When La4PtO7 in No. 12 is calculated with DFT (r2SCAN), the cohesive energy with SOC is 6.56 eV/atom.